DFT results

M-type lutetium tantalate (space group C2/c, monoclinic) was studied in PBEsol, where its cell volume V (Z = 4) equals 282.2 Å³.

LuMgRh₄Bi₂ (space group R3̄m, rhombohedral) was studied in r2SCAN, where its cell volume V (hexagonal axes) equals 426.2 Å³ and its number of atoms in the cell equals 24.

Within r²SCAN+rVV10, Ga₃O₄ (space group Fd3̄m, cubic) is found to have a cell volume V of 606.7 Å³ and a number of atoms in the cell of 56.

rock salt hafnium mononitride was studied in PBEsol (remark: doubtful), where its cell volume V (8 atoms) equals 91.54 Å³.